[r²SCAN] BCo2 (Fddd, No. 70): crystal density = 8.28 g/cm3; vs experiment: BCo2 (I4/mcm): density 8100 kg/m³
[HSE06] BaO6Ta4 (P4/mmm, No. 123): crystal density = 11.15 g/cm3, signed distance to the hull of all other phases (positive above) = 32 meV per atom
[r2SCAN+U] O4SrTi3 (P-1, No. 2): crystal density = 4.52 g/cm3, signed distance to the hull of all other phases (positive above) = 103 meV per atom
[r²SCAN] O8Pa3 (P-62m, No. 189): crystal density = 7.87 g/cm3, cohesive energy Ec = 7.36 eV per atom, D(EF) = 0.517 per eV per atom